Task: estimate the r²SCAN result for monoclinic Mg4Ag2In5 [No. 10].
Answer: elastic constant (C46) -1.4 GPa

Q: What does r²SCAN give for Pt5AuP [P4/mmm]?
A: The elastic constant (C11) is 291 GPa, the elastic constant (C12) is 246 GPa, the elastic constant (C13) is 175 GPa, the elastic constant (C33) is 308 GPa, the elastic constant (C44) is 37.8 GPa and the elastic constant (C66) is 130 GPa.